We ran r2SCAN on B2 Be6 O9 [#1] and found that its atomic volume is 6.9 A^3/atom.

When Os1 Sb1 Zr1 [#216] is calculated with PBE, the E_f is -0.36 eV atom⁻¹.

When ordered Sn0.25Si0.75O2 [#47] ((001)-plane biaxial strain: +2%) is calculated with PBE0@PBE, the calculated direct gap Eg,dir is 5.253 eV.

When Ag1 Au1 Cd2 [#225] is calculated with r2SCAN+rVV10, the electronic density of states near the Fermi level (within about 0.2 eV) is 0.239 states/eV per atom and the average vF is 15.08 10⁵ m/s.

We ran rev-vdW-DF2 on Cl1 Er1 H1 [#166] and found that its volumetric mass density is 6.40 g/cm³, its energy above the convex hull of competing phases is -61 meV/atom and its DOS at the Fermi level is 0.17 per eV per atom.

We ran LDA against the same mixture on Br3 Cl1 Cs2 Pd1 [#38] (compare: mixture) and found that its ΔE_LDA vs. competing-phase mixture is 27 meV/atom.

We ran PBEsol on NiAs-type nickel(II) sulfide (remark: doubtful) and found that its average vF is 3.397 10⁵ m/s.

When Zn5Sb2Br4 [P31m] is calculated with r2SCAN+rVV10, with polar phonons by Feynman's polaron, the electron large-polaron effective mass is 0.214 m_e and the phonon-renormalized hole mass (Fröhlich polaron) is 0.960 m_e.